Simulation summary

Co5Ir4 (I4/mmm) was studied in DFT-r2SCAN, where its E above hull equals 71 meV atom⁻¹, its cohesive energy (E_coh) equals 5.72 eV per atom, its D(E_F) equals 1.08 per eV per atom, its band-structure Sommerfeld coefficient γ_band equals 22.95 mJ/(mol K²), its density equals 15.6 g/cm^3 and its heat of formation with spin-orbit effects included equals 0.064 eV per atom.

PtAuZn6 (R-3m) was studied in DFT-r2SCAN, where its E above hull equals 84 meV atom⁻¹, its cohesive energy (E_coh) equals 2.47 eV per atom, its D(E_F) equals 0.21 per eV per atom, its band-structure Sommerfeld coefficient γ_band equals 4.08 mJ/(mol K²), its density equals 11.26 g/cm^3 and its heat of formation with spin-orbit effects included equals -0.226 eV per atom.

Ti6IrP2 (P-62m) was studied in DFT-r2SCAN, where its E above hull equals 91 meV atom⁻¹, its cohesive energy (E_coh) equals 5.61 eV per atom, its D(E_F) equals 0.74 per eV per atom, its band-structure Sommerfeld coefficient γ_band equals 15.75 mJ/(mol K²), its density equals 6.48 g/cm^3 and its heat of formation with spin-orbit effects included equals -0.948 eV per atom.

Ti2VZnC (P4/mmm) was studied in DFT-r2SCAN, where its E above hull equals 65 meV atom⁻¹, its cohesive energy (E_coh) equals 5.10 eV per atom, its D(E_F) equals 0.59 per eV per atom, its band-structure Sommerfeld coefficient γ_band equals 6.95 mJ/(mol K²) and its density equals 5.42 g/cm^3.

Within DFT-r2SCAN, PrPdSi (P2_1/c) is found to have an E above hull of 0.0 meV atom⁻¹, a D(E_F) of 0.39 per eV per atom, a band-structure Sommerfeld coefficient γ_band of 2.76 mJ/(mol K²) and a density of 7.23 g/cm^3.

Within DFT-r2SCAN, PtAsP (P21/c) is found to have an E above hull of 54 meV atom⁻¹, a cohesive energy (E_coh) of 4.62 eV per atom, a D(E_F) of 0.04 per eV per atom, a band-structure Sommerfeld coefficient γ_band of 0.27 mJ/(mol K²), a density of 9.61 g/cm^3 and a heat of formation with spin-orbit effects included of -0.638 eV per atom.

HfCu (P4mm) was studied in DFT-r2SCAN, where its E above hull equals 44 meV atom⁻¹, its cohesive energy (E_coh) equals 5.26 eV per atom, its D(E_F) equals 0.58 per eV per atom, its band-structure Sommerfeld coefficient γ_band equals 2.74 mJ/(mol K²), its density equals 12.01 g/cm^3 and its heat of formation with spin-orbit effects included equals -0.136 eV per atom.

NbNi2Zn (Fm-3m) was studied in DFT-r2SCAN, where its E above hull equals 33 meV atom⁻¹, its cohesive energy (E_coh) equals 4.53 eV per atom, its D(E_F) equals 0.96 per eV per atom, its band-structure Sommerfeld coefficient γ_band equals 9.08 mJ/(mol K²) and its density equals 8.86 g/cm^3.